HSE06 with spin–orbit coupling run on SrLaGa₃O₇ (Cmm2, orthorhombic), hole transport finished: thermopower at 300 K for a doping level of 1e+18 cm⁻³ = 607 uV/K, thermopower at 300 K for a doping level of 1e+19 cm⁻³ = 410 uV/K, thermopower at 300 K for a doping level of 1e+20 cm⁻³ = 224 uV/K, thermopower at 300 K for a doping level of 1e+21 cm⁻³ = 91 uV/K
r2SCAN with spin–orbit coupling run on YbMg₂Sb₂ (P3̄m1, trigonal), hole transport (remark: The undoped crystal's own electrons and holes change the coefficient by 10 μV/K or more up to 10²¹ per cm³ at 300 K, up to 10²¹ at 600 K and up to 10²¹ at 900 K, and the second set's often at heavier doping and lower temperature too. Those values, of which some even have their sign reversed, hang on the overlap, and on giving electrons and holes the same relaxation time. r2SCAN can close a real gap. HSE06 gives these bands a gap of 0.65 eV; The holes are so heavy that they may hop rather than move in bands, which the calculation assumes) finished: thermopower at 300 K for a doping level of 1e+18 cm⁻³ = -62 uV/K, thermopower at 300 K for a doping level of 1e+19 cm⁻³ = -62 uV/K, thermopower at 300 K for a doping level of 1e+20 cm⁻³ = -64 uV/K, thermopower at 300 K for a doping level of 1e+21 cm⁻³ = -74 uV/K
r2SCAN with spin–orbit coupling run on AgCu₂PS₄ (Pmn2₁, orthorhombic), hole transport finished: thermopower at 300 K for a doping level of 1e+18 cm⁻³ = 472 uV/K, thermopower at 300 K for a doping level of 1e+19 cm⁻³ = 278 uV/K, thermopower at 300 K for a doping level of 1e+20 cm⁻³ = 115 uV/K, thermopower at 300 K for a doping level of 1e+21 cm⁻³ = 61 uV/K
HSE06 with spin–orbit coupling run on C₂₀H₁₂FeN₈Pd (P1̄, triclinic), n-type conduction (remark: The electrons are so heavy that they may hop rather than move in bands, which the calculation assumes) finished: thermopower at 300 K for a doping level of 1e+18 cm⁻³ = -735 uV/K, thermopower at 300 K for a doping level of 1e+19 cm⁻³ = -536 uV/K, thermopower at 300 K for a doping level of 1e+20 cm⁻³ = -336 uV/K, thermopower at 300 K for a doping level of 1e+21 cm⁻³ = -124 uV/K
r2SCAN with spin–orbit coupling run on Ag2TiF6 (P42/mnm), electrons (remark: The electrons are so heavy that they may hop rather than move in bands, which the calculation assumes) finished: thermopower at 300 K for a doping level of 1e+18 cm⁻³ = -692 uV/K, thermopower at 300 K for a doping level of 1e+19 cm⁻³ = -494 uV/K, thermopower at 300 K for a doping level of 1e+20 cm⁻³ = -299 uV/K, thermopower at 300 K for a doping level of 1e+21 cm⁻³ = -126 uV/K
r2SCAN with spin–orbit coupling run on Y2Ti2O5S2 (I4/mmm), electrons (remark: The undoped crystal's own electrons and holes change the coefficient by 10 μV/K or more up to 10¹⁸ per cm³ at 900 K, and the second set's often at heavier doping and lower temperature too. Those values hang on the gap, and on giving electrons and holes the same relaxation time. r2SCAN usually makes a gap too narrow. HSE06 gives these bands a gap of 1.91 eV) finished: thermopower at 300 K for a doping level of 1e+18 cm⁻³ = -569 uV/K, thermopower at 300 K for a doping level of 1e+19 cm⁻³ = -372 uV/K, thermopower at 300 K for a doping level of 1e+20 cm⁻³ = -178 uV/K, thermopower at 300 K for a doping level of 1e+21 cm⁻³ = -32 uV/K
HSE06 with spin–orbit coupling run on PbFCl-type lead fluoroiodide, hole transport finished: thermopower at 300 K for a doping level of 1e+18 cm⁻³ = 499 uV/K, thermopower at 300 K for a doping level of 1e+19 cm⁻³ = 305 uV/K, thermopower at 300 K for a doping level of 1e+20 cm⁻³ = 147 uV/K, thermopower at 300 K for a doping level of 1e+21 cm⁻³ = 94 uV/K
r2SCAN with spin–orbit coupling run on rhombohedral perovskite lanthanum gallate, hole transport finished: thermopower at 300 K for a doping level of 1e+18 cm⁻³ = 750 uV/K, thermopower at 300 K for a doping level of 1e+19 cm⁻³ = 552 uV/K, thermopower at 300 K for a doping level of 1e+20 cm⁻³ = 354 uV/K, thermopower at 300 K for a doping level of 1e+21 cm⁻³ = 166 uV/K
HSE06 with spin–orbit coupling run on LiCaAlN2 (P21/c), holes finished: thermopower at 300 K for a doping level of 1e+18 cm⁻³ = 650 uV/K, thermopower at 300 K for a doping level of 1e+19 cm⁻³ = 452 uV/K, thermopower at 300 K for a doping level of 1e+20 cm⁻³ = 262 uV/K, thermopower at 300 K for a doping level of 1e+21 cm⁻³ = 114 uV/K
r2SCAN with spin–orbit coupling run on Ag2SiSe3 (Cmc21), holes (remark: The undoped crystal's own electrons and holes change the coefficient by 10 μV/K or more up to 10¹⁸ per cm³ at 900 K, and the second set's often at heavier doping and lower temperature too. Those values hang on the gap, and on giving electrons and holes the same relaxation time. r2SCAN usually makes a gap too narrow. HSE06 gives these bands a gap of 1.47 eV) finished: thermopower at 300 K for a doping level of 1e+18 cm⁻³ = 512 uV/K, thermopower at 300 K for a doping level of 1e+19 cm⁻³ = 315 uV/K, thermopower at 300 K for a doping level of 1e+20 cm⁻³ = 133 uV/K, thermopower at 300 K for a doping level of 1e+21 cm⁻³ = 42 uV/K
r2SCAN with spin–orbit coupling run on Na₂CdSn (P6₃/mmc, hexagonal), n-type conduction (remark: The undoped crystal's own electrons and holes change the coefficient by 10 μV/K or more up to 10²⁰ per cm³ at 300 K, up to 10²⁰ at 600 K and up to 10²⁰ at 900 K, and the second set's often at heavier doping and lower temperature too. Those values, of which some even have their sign reversed, hang on the overlap, and on giving electrons and holes the same relaxation time. r2SCAN can close a real gap) finished: thermopower at 300 K for a doping level of 1e+18 cm⁻³ = -4 uV/K, thermopower at 300 K for a doping level of 1e+19 cm⁻³ = -5 uV/K, thermopower at 300 K for a doping level of 1e+20 cm⁻³ = -9 uV/K, thermopower at 300 K for a doping level of 1e+21 cm⁻³ = -36 uV/K
HSE06 with spin–orbit coupling run on β-stannous pyrophosphate (P1̄, triclinic), hole transport (remark: The holes are so heavy that they may hop rather than move in bands, which the calculation assumes) finished: thermopower at 300 K for a doping level of 1e+18 cm⁻³ = 675 uV/K, thermopower at 300 K for a doping level of 1e+19 cm⁻³ = 477 uV/K, thermopower at 300 K for a doping level of 1e+20 cm⁻³ = 278 uV/K, thermopower at 300 K for a doping level of 1e+21 cm⁻³ = 72 uV/K
HSE06 run on half-Heusler ErNiSb, n-type conduction finished: thermopower at 300 K for a doping level of 1e+18 cm⁻³ = -579 uV/K, thermopower at 300 K for a doping level of 1e+19 cm⁻³ = -381 uV/K, thermopower at 300 K for a doping level of 1e+20 cm⁻³ = -189 uV/K, thermopower at 300 K for a doping level of 1e+21 cm⁻³ = -48 uV/K
r2SCAN with spin–orbit coupling run on Sc2(SeO3)2(SeO4) (P21/c), holes (remark: The holes are so heavy that they may hop rather than move in bands, which the calculation assumes) finished: thermopower at 300 K for a doping level of 1e+18 cm⁻³ = 699 uV/K, thermopower at 300 K for a doping level of 1e+19 cm⁻³ = 501 uV/K, thermopower at 300 K for a doping level of 1e+20 cm⁻³ = 302 uV/K, thermopower at 300 K for a doping level of 1e+21 cm⁻³ = 102 uV/K
HSE06 with spin–orbit coupling run on SnSiP3 (Pnma), holes finished: thermopower at 300 K for a doping level of 1e+18 cm⁻³ = 0 uV/K, thermopower at 300 K for a doping level of 1e+19 cm⁻³ = 0 uV/K, thermopower at 300 K for a doping level of 1e+20 cm⁻³ = 0 uV/K, thermopower at 300 K for a doping level of 1e+21 cm⁻³ = -2 uV/K
HSE06 with spin–orbit coupling run on BiTiNbO6 (P1), holes finished: thermopower at 300 K for a doping level of 1e+18 cm⁻³ = 665 uV/K, thermopower at 300 K for a doping level of 1e+19 cm⁻³ = 468 uV/K, thermopower at 300 K for a doping level of 1e+20 cm⁻³ = 273 uV/K, thermopower at 300 K for a doping level of 1e+21 cm⁻³ = 93 uV/K